When InTlS2-III is calculated with PET-OMAD-S (machine-learned potential), the unit cell volume (Z = 2) is 186.5 Å³.
We ran SevenNet-l3i5 (machine-learned potential) on NiNbP2 (nickel niobium phosphide) [P63/mmc] and found that its cell volume V is 113.2 Å³, its number of formula units Z is 2 and its volume per atom is 14.15 Å³.
When PbTi3O7 (lead titanium oxide) [P21/m] is calculated with GGA-PBEsol, the unit-cell volume (Z = 2) is 265.7 Å³.
We ran r2SCAN+rVV10 on Rb2VI2Br4 [Fmmm] and found that its conventional cell volume (Z = 4) is 1214 Å³ and its volume per atom is 33.71 Å³.